DFT results

crystal, space group, theory, result
tetragonal YScSe2, P4/mmm, MS-B86bl, unit cell volume (4 atoms) 90.22 Å³
monoclinic ordered Ga0.6Al0.4P, Cm, MACE-MPA-0+D3(BJ) (machine-learned potential), cell volume V 404.1 Å³; number of atoms in the cell 20